Computed values

VSe (Cmcm), Mg substituting for V, 1 in 16
functional: PBEsol+DMFT
largest lasting moment of a d shell in the paramagnet: 2.919 μB
largest instantaneous moment of a d shell: 3.064 μB

V2WRe2 (R-3m, rhombohedral)
functional: PBEsol+DMFT
largest lasting moment of a d shell in the paramagnet: 0.124 μB
largest instantaneous moment of a d shell: 1.771 μB
mass enhancement of the quasiparticles: 1.106

SrNiGe3 (I4mm, tetragonal), Co substituting for Ni, 1 in 5
functional: PBEsol+DMFT
largest lasting moment of a d shell in the paramagnet: 0.122 μB
largest instantaneous moment of a d shell: 1.360 μB

BaMn2Ge2(101) surface (I4/mmm, tetragonal), 3.8 Å film
functional: PBEsol+DMFT
largest lasting moment of a d shell in the paramagnet: 3.320 μB
largest instantaneous moment of a d shell: 3.511 μB

CrFe4Rh (F-43m, cubic)
functional: PBEsol+DMFT
largest lasting moment of a d shell in the paramagnet: 1.387 μB
largest instantaneous moment of a d shell: 2.624 μB
mass enhancement of the quasiparticles: 2.817

Ni4N3 (I4/mmm, tetragonal)
functional: PBEsol+DMFT
largest lasting moment of a d shell in the paramagnet: 0.297 μB
largest instantaneous moment of a d shell: 1.284 μB
mass enhancement of the quasiparticles: 1.655

TiNi5As (P4/mmm, tetragonal), neutral vacant Ti site, 28-atom cell
functional: PBEsol+DMFT
largest lasting moment of a d shell in the paramagnet: 0.062 μB
largest instantaneous moment of a d shell: 1.604 μB

SrCoNiP2 (I-4m2, tetragonal)
functional: PBEsol+DMFT
largest lasting moment of a d shell in the paramagnet: 0.306 μB
largest instantaneous moment of a d shell: 1.411 μB
mass enhancement of the quasiparticles: 1.330